First-principles data

| crystal | space group | system | functional | peak relaxation-time-normalized power factor at room temperature [×10¹⁰ W/(m K² s)] | peak relaxation-time-normalized power factor at 600 K [×10¹⁰ W/(m K² s)] | peak relaxation-time-normalized power factor at 900 K [×10¹⁰ W/(m K² s)] |
|---|---|---|---|---|---|---|
| Ge5TeSe4 | C2/m | electrons | HSE06 + spin-orbit coupling | 31 | 100 | 180 |